{"formula": "Fe13Ge3", "sg": "No. 221", "xc": "r²SCAN", "shear modulus [GPa]": 33, "Young's modulus [GPa]": 91}
{"formula": "tetragonal zirconium(IV) oxide", "xc": "r²SCAN", "energy above hull [meV/atom]": 27, "cohesive energy [eV/atom]": 7.51, "density [g/cm³]": 6.03, "experiment": "density 6.1 g/cm³ (tetragonal); ZrO2 (phase not stated): cohesive energy 7.573 eV per atom (heats of formation)"}
{"formula": "LiGa", "sg": "Fd-3m", "xc": "r²SCAN", "density [g/cm³]": 4.33, "energy above competing phases [meV/atom]": 11, "cohesive energy [eV/atom]": 2.58, "states at Fermi level [per eV per atom]": 0.08}
{"formula": "bcc copper", "xc": "r²SCAN", "unscreened plasma energy of free electrons [eV]": 9.33, "lowest plasmon [eV]": 12.51, "interband onset [eV]": 1.46, "plasmonic quality −ε1/ε2 at 633 nm": 1.5, "sunlight absorbed by an opaque piece [%]": 18, "daylight through a 10 nm film [%]": 39, "experiment": "Cu (Fm-3m): plasma energy 8.88 eV (Drude fit to measured dielectric function)"}
{"formula": "Pb8O5(AsO4)2", "sg": "No. 12", "xc": "r²SCAN", "mean electron mass [electron masses]": 0.36}
{"formula": "C19H16ClNO3", "sg": "No. 4", "xc": "r2SCAN+rVV10 shifted to the HSE06 gap", "onset of direct absorption at 1 per μm [eV]": 3.23, "calculated onset above band gap [eV]": 0.08, "onset of direct absorption at 10 per μm [eV]": 3.28, "direct absorption at 589 nm [per μm]": 0.00, "efficiency of an ideal solar cell 0.5 μm thick by direct absorption [%]": 2.5}
{"formula": "RhNbO4", "sg": "No. 65", "xc": "r²SCAN", "colour CIELAB (L*)": 62, "colour CIELAB (a*)": -2, "colour CIELAB (b*)": 0.00, "colour CIELAB (C*)": 2}
{"formula": "purple plague (gold dialuminide)", "xc": "r²SCAN", "states at Fermi level with spin-orbit coupling [per eV per atom]": 0.28}